Simulation summary

formula & space group & theory & remark & total magnetic moment [μB/formula unit] \\
\hline
Li4MnSb2 & I4/mcm & DFT (PBE) & - & 0.00 \\
ThCr2Si2-type SmIr2Si2 & - & PBEsol+SOC & other calculations of this phase find no net moment & 5.58 \\
LaSc3O6 & P6_3/m & DFT (r2SCAN) & - & 0.00 \\
Rb2Eu2SbAs & P4mm & r2SCAN+rVV10 & - & 14.00 \\
Co2(AsO4)Cl & P21/m & DFT (PBE) & - & 0.00 \\
KInGeTe4 & I222 & r2SCAN+rVV10 & - & 0.00 \\
Co4AlSi3 & Im-3m & DFT (r2SCAN) & - & 3.16 \\
Na2YbHgAs2 & Pmc2_1 & DFT (r2SCAN) & - & 0.00 \\
Mn11Sb2O14 & R-3m & r2SCAN+U & - & 0.00 \\
Bi2FeGaO6 & R3 & r2SCAN+U & - & 0.00 \\
Pb2TiVO6 & P4/mmm & DFT-LDA & another spin order may be lower & 0.73 \\
(N2O)(SO2F2)2 & P1 & r2SCAN+rVV10 & - & 0.00 \\
Cd2B2O5 & Pc & DFT (r2SCAN) & - & 0.00 \\
cobalt monoarsenide & Pnma & DFT (r2SCAN) & - & 0.3 \\
CaZrPt & F-43m & DFT (PBEsol) & - & 0.00 \\
Heusler Cu2NiSn & - & DFT (PBE) & - & 0.00 \\
KPu(PO4)2 & C2/m & r2SCAN+U & - & 3.0 \\
CrSb2 & Pnnm & DFT (r2SCAN) & - & 0.00 \\
CrCuSe4 & P2/m & hybrid DFT (HSE06) & - & 0.00 \\
CuIn8As7S32 & I-4 & r2SCAN+rVV10 & - & 0.00 \\
potassium trivanadate & Pc & r2SCAN+rVV10 & - & 0.00 \\
Zr6Ta2Mo2C9 & R-3m & DFT (r2SCAN) & - & 0.00 \\
ZrTiO3 & Pbca & r2SCAN+U & - & 0.00 \\
Mg6Co2Ag & P-3m1 & DFT (r2SCAN) & another spin order may be lower & 3.12 \\